First-principles data

Q: What does DFT-r2SCAN give for monoclinic MgHgSe$_2$ in C2/m, #12?
A: The cell volume is 202.5 Å³, the number of formula units Z is 2 and the volume per atom is 25.31 Å³.

Task: estimate the DFT-r2SCAN result for tetragonal MnNiZn$_2$Ge$_2$ in P$\bar{4}$m2, #115.
Answer: cell volume 87.66 Å³ and number of atoms in the cell 6

Q: What does r²SCAN+D4 give for triclinic BiSbO$_2$S in P$\bar{1}$, #2?
A: The cell volume is 194.2 Å³ and the number of formula units Z is 2.

Q: What does SCAN give for SrGa2S4 in Fddd?
A: The cell volume is 5246 Å³ and the number of atoms in the cell is 224.

Task: estimate the mBEEF result for rhombohedral Pb$_3$ZnSTe$_3$ in R3m, #160.
Answer: cell volume (hexagonal axes) 892.9 Å³, number of formula units Z 3 and volume per atom 37.20 Å³

Task: estimate the SevenNet-0 (machine-learned potential) result for monoclinic TlSeO$_2$F in P2$_1$/m, #11.
Answer: cell volume 229.2 Å³, number of formula units Z 2 and volume per atom 22.92 Å³

Q: What does DFT-r2SCAN give for tetragonal V$_5$RhAl$_2$ in P$\bar{4}$m2, #115?
A: The cell volume is 108.2 Å³ and the number of formula units Z is 1.

Task: estimate the DFT-PBEsol result for tetragonal TiPt$_9$Cu$_2$ in P4/mmm, #123.
Answer: cell volume 172.5 Å³ and number of formula units Z 1

Q: What does r²SCAN+rVV10 give for KSr2AcSe4 in P2/m?
A: The cell volume (8 atoms) is 252.8 Å³ and the volume per atom is 31.60 Å³.

Q: What does SevenNet-l3i5 (machine-learned potential) give for Ti4C3 in R-3m?
A: The cell volume (hexagonal axes, Z = 3) is 244.2 Å³.

Q: What does PET-OMat-S (machine-learned potential) give for 312 MAX phase Ti$_3$C$_2$Ge?
A: The cell volume (12 atoms) is 148.9 Å³.

Q: What does PET-OMAD-S (machine-learned potential) give for Ti5Nb in Cm?
A: The cell volume (12 atoms) is 201.9 Å³ and the volume per atom is 16.82 Å³.

Q: What does PET-OMat-S (machine-learned potential) give for trigonal In$_2$AlN$_2$P in P3m1, #156?
A: The cell volume is 207.3 Å³ and the number of formula units Z is 2.

Q: What does r²SCAN+rVV10 give for tetragonal Zn$_7$CuO$_8$ in P4/mmm, #123?
A: The cell volume is 153.2 Å³ and the number of formula units Z is 1.

Task: estimate the DFT-r2SCAN result for rhombohedral CuBiSe$_2$ in R$\bar{3}$m, #166.
Answer: cell volume (hexagonal axes, 12 atoms) 269.1 Å³

Task: estimate the DFT-r2SCAN result for tetragonal Ti$_2$NiAu in P4mm, #99.
Answer: cell volume (4 atoms) 60.38 Å³

Q: What does DFT-r2SCAN give for tetragonal ZnSnSb$_2$ in I$\bar{4}$2d, #122?
A: The cell volume is 505.1 Å³ and the number of formula units Z is 4.

Task: estimate the PET-OMAD-S (machine-learned potential) result for AgCuHgSiSe4 in I-4.
Answer: cell volume (Z = 2) 375.6 Å³ and volume per atom 23.48 Å³

Q: What does PET-OMat-S (machine-learned potential) give for triclinic Sc$_3$In$_3$SnGe$_2$Al$_3$ in P$\bar{1}$, #2?
A: The cell volume (Z = 1) is 244.4 Å³ and the volume per atom is 20.37 Å³.

Task: estimate the DFT-r2SCAN result for Ba4Si3O10 in I4/mmm.
Answer: cell volume (34 atoms) 412.9 Å³ and volume per atom 12.14 Å³

Task: estimate the DFT-r2SCAN result for AlB2-type NbB2 in P6/mmm.
Answer: cell volume 27.69 Å³, number of formula units Z 1 and volume per atom 9.232 Å³

Task: estimate the DFT-PBEsol result for tetragonal KLiSe in P4/nmm, #129.
Answer: cell volume (Z = 2) 142.8 Å³

Task: estimate the DFT-PBEsol result for ScVMo2 in P2/m.
Answer: cell volume (Z = 1) 62.64 Å³ and volume per atom 15.66 Å³

Task: estimate the MACE-MPA-0 (machine-learned potential) result for rhombohedral Rb$_2$LiLuCl$_6$ in R$\bar{3}$m, #166.
Answer: cell volume (hexagonal axes, 60 atoms) 1730 Å³ and volume per atom 28.83 Å³

Task: estimate the PET-OMAD-S (machine-learned potential) result for trigonal Ti$_5$NbC$_3$ in P31m, #157.
Answer: cell volume (Z = 1) 117.8 Å³ and volume per atom 13.09 Å³

Task: estimate the SevenNet-0 (machine-learned potential) result for Zr2VRu3Si3 in Amm2.
Answer: cell volume 276.2 Å³, number of formula units Z 2 and volume per atom 15.34 Å³

Q: What does DFT-r2SCAN give for pyrochlore-type PbTcO$_3$?
A: The cell volume is 1115 Å³ and the number of formula units Z is 16.

Q: What does HSEsol give for orthorhombic La$_2$PtCuAl$_4$ in Amm2, #38?
A: The cell volume is 327.1 Å³ and the number of formula units Z is 2.

Q: What does r²SCAN+rVV10 give for C8H6Br4 in P-1?
A: The cell volume (36 atoms) is 511.9 Å³ and the volume per atom is 14.22 Å³.

Task: estimate the MACE-MPA-0 (machine-learned potential) result for rhombohedral Au$_2$InSn in R$\bar{3}$m, #166 (remark: doubtful: it relaxed to a cell whose proportions differ from the given one's by over 8%).
Answer: cell volume (hexagonal axes, 12 atoms) 287.1 Å³

Q: What does DFT-PBEsol give for orthorhombic BaSrIr$_4$CuSb$_3$ in I2$_1$2$_1$2$_1$, #24?
A: The cell volume (40 atoms) is 838.1 Å³.

Q: What does DFT (LDA) give for tetragonal CuAuSn in I4/mmm, #139?
A: The cell volume (12 atoms) is 208.2 Å³ and the volume per atom is 17.35 Å³.